Simulation summary

Q: What does DFT-r2SCAN give for FeRh5Al6 (#71)?
A: The net magnetic moment is 0.0 μB per atom.

Task: estimate the r²SCAN+rVV10 result for LiAgHgI4 (#82).
Answer: net magnetic moment 0.0 μB per atom

Q: What does r²SCAN+U give for Li2NiCl4 (#65)?
A: The net magnetic moment is 0.0 μB per atom.

Q: What does r²SCAN+U give for Fe2ScF9 (#164)?
A: The net magnetic moment is 0.0 μB per atom.

Q: What does DFT-r2SCAN give for SrRhBi2 (#63)?
A: The net magnetic moment is 0.0 μB per atom.

Task: estimate the DFT-r2SCAN result for Y3Si2 (#71).
Answer: net magnetic moment 0.2 μB per atom

Task: estimate the HSE06+D3 result for As16S17 (P1).
Answer: net magnetic moment 0.0 μB per atom

Q: What does r²SCAN+rVV10 give for ScSbSe2 (R-3m)?
A: The net magnetic moment is 0.0 μB per atom.

Task: estimate the DFT-HSE06 result for MnPtO4 (#2).
Answer: net magnetic moment 0.0 μB per atom

Q: What does r²SCAN+rVV10 give for Na4VSe4 (#137)?
A: The net magnetic moment is 0.1 μB per atom.

Q: What does r²SCAN+U+rVV10 give for Rb3SrCr2Cl9 (P-3m1)?
A: The net magnetic moment is 0.5 μB per atom.

Task: estimate the r²SCAN+rVV10 result for KCdAs (#129).
Answer: net magnetic moment 0.0 μB per atom

Task: estimate the r²SCAN+U result for Magnéli phase V9O17.
Answer: net magnetic moment 0.4 μB per atom

Task: estimate the DFT-r2SCAN result for Yb2Eu2Bi2O (#139) (ε_biax = +4.5% in the (001) plane) (remark: 4f moments left out).
Answer: net magnetic moment 2.0 μB per atom

Q: What does DFT-r2SCAN give for ZnAl2SiP4 (#121)?
A: The net magnetic moment is 0.0 μB per atom.

Q: What does DFT-r2SCAN give for PbTcF6 (#12)?
A: The net magnetic moment is 0.0 μB per atom.

Q: What does DFT-r2SCAN give for Hf5In2B8 (R-3m)?
A: The net magnetic moment is 0.0 μB per atom.

Task: estimate the MS-B86bl result for BiCoO3 (#160).
Answer: net magnetic moment 0.0 μB per atom

Task: estimate the r²SCAN+U result for BaCeO2I (#63).
Answer: net magnetic moment 0.0 μB per atom

Q: What does r²SCAN+U give for CuTi2O5 (#15)?
A: The net magnetic moment is 0.0 μB per atom.

Task: estimate the DFT-r2SCAN result for ZnGa2GeN4 (#121).
Answer: net magnetic moment 0.0 μB per atom

Q: What does HISS give for the (101) surface plane of Zr3RuFe2 (#123) (film thickness 6.0 Å)?
A: The net magnetic moment is 0.5 μB per atom.

Q: What does DFT-PBEsol give for YFe3B4O12 (#155) (at p = 16 GPa)?
A: The net magnetic moment is 0.7 μB per atom.

Q: What does r²SCAN+rVV10 give for Al2HfS5 (#119)?
A: The net magnetic moment is 0.0 μB per atom.

Q: What does RPBE give for B2 TiNi (#221)?
A: The net magnetic moment is 0.0 μB per atom.

Task: estimate the r²SCAN+U result for Li6La2Al6Ti2O19 (#148).
Answer: net magnetic moment 0.0 μB per atom

Q: What does DFT-r2SCAN give for Mn2RhSe4 (#8)?
A: The net magnetic moment is 0.0 μB per atom.

Task: estimate the DFT-r2SCAN result for Hf2Mn (#164).
Answer: net magnetic moment 0.0 μB per atom

Q: What does r²SCAN+U give for Ra4GdMn3O12 (#166)?
A: The net magnetic moment is 0.8 μB per atom.

Q: What does DFT-r2SCAN give for Ag2Co2NpS6 (#12)?
A: The net magnetic moment is 0.3 μB per atom.

Q: What does r²SCAN+U give for CoReO4 (Cmmm)?
A: The net magnetic moment is 0.0 μB per atom.

Task: estimate the r²SCAN+U result for CaV2O5 (#59).
Answer: net magnetic moment 0.0 μB per atom